Calculated properties

HfCu4Cd in F-43m by MACE-MPA-0 (machine-learned potential) → volume 14.5 Å³ per atom
CuAuTe4 in P2/c by r²SCAN+rVV10 → states at the Fermi level 0.073 per eV per atom
A15 trimolybdenum silicide by r2SCAN → mean on site force constant (Mo) 257 N/m, mean on site force constant (Si) 161 N/m
tetragonal AgCuCdSiTe4 in I-4, no. 82, tellurium vacancy, in the growth environment that most promotes this defect by r²SCAN+rVV10 with HSE06 band edges → formation energy with Fermi level at valence band top (charge 0) 2.08 eV, formation energy with Fermi level at valence band top (charge -1) 2.99 eV, formation energy with Fermi level at valence band top (charge -2) 4.07 eV